We ran r2SCAN meta-GGA on B<sub>4</sub>MnSm (Cmmm) (remark: 4f moments left out) and found that its maximum on-site magnetic moment is 2.47 Bohr magnetons, its J<sub>s</sub> is 0.00 T, its absolute value of the spin polarization at E<sub>F</sub> is 0.00 % and its energy by which FM order is favored over the best competing order is -38.6 meV per magnetic atom. When Zr4Co2In5 (P2/m) is calculated with r2SCAN meta-GGA, the maximum on-site magnetic moment is 1.07 Bohr magnetons, the J<sub>s</sub> is 0.00 T, the absolute value of the spin polarization at E<sub>F</sub> is 0.00 % and the energy by which FM order is favored over the best competing order is -35 meV per magnetic atom. We ran r2SCAN+U on cobalt metastannate (CoSnO<sub>3</sub>) (P6<sub>3</sub>mc) (remark: the magnetic order is undecided) and found that its maximum on-site magnetic moment is 2.52 Bohr magnetons and its J<sub>s</sub> is 0.00 T. When LaSc2NbS6 (P-1) is calculated with r2SCAN+rVV10, the maximum on-site magnetic moment is 0.21 Bohr magnetons, the J<sub>s</sub> is 0.00 T and the energy by which FM order is favored over the best competing order is -262 meV per magnetic atom.